Calculated properties

Crystal  Symmetry  Method  Fröhlich coupling α of the electrons  Binding of the electrons' large polaron [meV]  Mass of the electrons' large polaron [mₑ]  Fröhlich coupling α of the holes  Binding of the holes' large polaron [meV]  Mass of the holes' large polaron [mₑ]
Cu2ZnSiS4  Pmn21  DFT (r2SCAN)  0.35  13.9  0.277  0.70  28.6  1.127
SnZrO4  Cmmm  DFT (r2SCAN)  1.51  120.8  0.539  3.16  258.3  3.499